Calculated properties

We ran r2SCAN on Bi3 Sb1 Y4 [#13] and found that its enthalpy of formation is -1.21 eV/atom.

We ran r2SCAN on Ti10Ga6C [P-31m] and found that its enthalpy of formation is -0.60 eV/atom.

When Ag1 Br3 Ga1 I1 [#1] is calculated with r²SCAN+rVV10, the enthalpy of formation is -0.70 eV/atom.

When Bi1 F1 Sn2 [#1] is calculated with r²SCAN+rVV10, the enthalpy of formation is -0.86 eV/atom.